Computed values

tetragonal LaCuAsO in P4/nmm by r2SCAN meta-GGA → magnetic moment 0.00 μB per atom
orthorhombic LaAuO2 in Immm by r2SCAN meta-GGA → ΔE_hull 76 meV per atom, cohesive energy of the solid 5.61 eV/atom, density 8.16 g/cm³, formation energy with SOC -2.352 eV/atom